Calculations on RbTlMnBr4 (P21/m) with r²SCAN+U+rVV10 yield a m*h,b of 6.0 m₀, a hole effective mass mh* at 13° from [001] of 14 m₀ and an effective hole mass along a direction tilted 13° from the normal to the b–c plane of 20 m₀.
Calculations on KNa2AsO4 (I-42m) with r²SCAN yield an in-plane (ab) hole effective mass of 8.7 m₀ and a c-axis hole effective mass of 6.6 m₀.
With r²SCAN, we obtain for K2Cu2TiS4 (P42/mcm) an in-plane (ab) hole effective mass of 1.6 m₀ and a c-axis hole effective mass of 2.2 m₀.
Calculations on TlPd2S3 (R-3m) with r²SCAN yield an in-plane (ab) hole effective mass of 2.3 m₀ and a c-axis hole effective mass of 0.33 m₀.
Calculations on LaCuMgSe3 (P21/m) with r²SCAN yield a m*h,b of 0.46 m₀ and a hole band mass in a direction inclined at 3° to [100] of 3.7 m₀.
With r²SCAN, we obtain for Mg2SnGeP4 (I-4) an in-plane (ab) hole effective mass of 0.68 m₀ and a c-axis hole effective mass of 0.52 m₀.
Calculations on RbAgAuCl6 (P1) with r²SCAN+rVV10 yield a hole mass 3° off [110] of 5.6 m₀.
Calculations on LiPdF5 (C2/c) with r²SCAN yield an effective hole mass along a direction tilted 11° from the normal to the b–c plane of 5.2 m₀, a m*h,b of 5.3 m₀ and a hole effective mass mh* at 11° from [001] of 23 m₀.
With r²SCAN, we obtain for Hf2ON2 (P2/c) a hole mass 6° off [101] of 0.74 m₀, a hole mass 12° off [10−1] of 1.7 m₀ and a m*h,b of 2.1 m₀.
With r²SCAN+rVV10, we obtain for KGdGeSe4 (P21) a m*h,b of 0.28 m₀, a hole band mass in a direction inclined at 7° to [100] of 2.9 m₀ and a mh at 7° to the (001) plane normal of 8.1 m₀.
With r²SCAN, we obtain for CsNbO(P2O7) (P21/c) an effective hole mass parallel to a of 5.1 m₀.
With r²SCAN, we obtain for tetragonal barium metatitanate (P4mm) an in-plane (ab) hole effective mass of 1.1 m₀.